Computed values

Rh2B [Pnma], (100) surface, ending in B over Rh by r2SCAN -> outward relaxation of surface B atoms relative to the slab center -0.47 Å
orthorhombic perovskite gadolinium orthogallate, (110) facet, top layer O, then half a plane of O and Gd by r2SCAN -> outward relaxation of surface O atoms relative to the slab center -0.08 Å
intermetallic Sc3Mg4Al [Immm, orthorhombic], (013) facet, top layer half a plane of Al, then Mg by r2SCAN -> outward relaxation of surface Al atoms relative to the slab center -0.43 Å
copper chromium oxide (Cu5Cr2O10) [P-1, triclinic], (010) facet, top layer O (out of CuO), then O (out of CrO), Cr (out of CrO), O, Cu (out of CuO) and O by r2SCAN -> outward relaxation of surface O atoms relative to the slab center 0.01 Å
NdPt [Pnma], (100) surface, ending in Nd over Pt by r2SCAN -> outward relaxation of surface Nd atoms relative to the slab center -0.16 Å
intermetallic YHfAu4 [P4/mmm, tetragonal], (100) facet, top layer half a plane of HfAu2, then YAu2 by r2SCAN -> outward relaxation of surface Hf atoms relative to the slab center -0.44 Å, outward relaxation of surface Au atoms relative to the slab center -0.04 Å
Gd2Zn(SO4)2(TeO3)2 [P-1, triclinic], (001) facet, top layer half a plane of Zn, then O by r2SCAN -> outward relaxation of surface Zn atoms relative to the slab center -0.58 Å
PuOF [P4/nmm], (100) surface, ending in PuOF over PuOF by r2SCAN -> outward relaxation of surface Pu atoms relative to the slab center -0.18 Å, outward relaxation of surface O atoms relative to the slab center -0.06 Å, outward relaxation of surface F atoms relative to the slab center -0.17 Å
Ag2SnSiTe4 [Fmm2], (110) surface, ending in Te over Te and Ag2SnSi by r2SCAN+rVV10 -> outward relaxation of surface Te atoms relative to the slab center -0.48 Å
AlGeP [P3m1, trigonal], (11-20) facet, top layer AlGeP, then AlGeP by r2SCAN -> outward relaxation of surface Al atoms relative to the slab center -0.47 Å, outward relaxation of surface P atoms relative to the slab center 0.10 Å
rock-salt MgS [Fm-3m], (110) surface, ending in MgS over MgS by r2SCAN -> outward relaxation of surface Mg atoms relative to the slab center -0.25 Å, outward relaxation of surface S atoms relative to the slab center 0.06 Å
tin selenide (Sn3Se4) [C2/m, monoclinic], (100) facet, top layer half a plane of Sn, then 2 Se by r2SCAN+rVV10 -> outward relaxation of surface Sn atoms relative to the slab center -0.01 Å
Y2(SO4)3 [R-3c], (0001) surface, ending in Y over 3 O by r2SCAN -> outward relaxation of surface Y atoms relative to the slab center -0.69 Å
YIrO4 [P21/c], (10-1) surface, ending in half a plane of O over half a plane of O and O by r2SCAN -> outward relaxation of surface O atoms relative to the slab center -0.32 Å
KSbS2 [C2/c, monoclinic], (110) facet, top layer K, then S by r2SCAN+rVV10 -> outward relaxation of surface K atoms relative to the slab center -0.09 Å
CsCu2Br3 [Cmcm], (010) surface, ending in half a plane of Cu over 2 Br by r2SCAN+rVV10 -> outward relaxation of surface Cu atoms relative to the slab center -0.66 Å
PdIn [Pm-3m], (100) surface, ending in half a plane of Pd over In by r2SCAN -> outward relaxation of surface Pd atoms relative to the slab center -0.35 Å
NiSi (nickel monosilicide) [Pmmn, orthorhombic], (001) facet, top layer Ni, then Si by r2SCAN -> outward relaxation of surface Ni atoms relative to the slab center -0.12 Å
manganese aluminum silicide (Mn3Al2Si3) [P-1, triclinic], (10-1) facet, top layer MnAl, then Si by r2SCAN -> outward relaxation of surface Al atoms relative to the slab center 0.04 Å, outward relaxation of surface Mn atoms relative to the slab center -0.23 Å
ordered Hf0.75Zr0.25N [P63/mmc, hexagonal], (10-10) facet, top layer Zr (out of Hf2ZrN2), then 2 N (out of Hf2N4), 2 Hf (out of Hf2ZrN2), ZrN2 (out of Hf2ZrN2), Hf2N2 (out of Hf2N4), Hf2N2 (out of Hf2ZrN2) and Hf2ZrN2 by r2SCAN -> outward relaxation of surface Zr atoms relative to the slab center -0.34 Å
AuSnF6 [P-1], (010) surface, ending in F over F and F by r2SCAN+rVV10 -> outward relaxation of surface F atoms relative to the slab center -0.02 Å
ordered In0.5Al0.5Bi [I-42d, tetragonal], (110) facet, top layer Bi, then InAl by r2SCAN+rVV10 -> outward relaxation of surface Bi atoms relative to the slab center 0.32 Å
YCuP2 [P4/nmm], (112) surface, ending in P over Y by r2SCAN -> outward relaxation of surface P atoms relative to the slab center 0.16 Å
B1 scandium arsenide, (111) facet, top layer half a plane of As, then Sc by r2SCAN -> outward relaxation of surface As atoms relative to the slab center -0.07 Å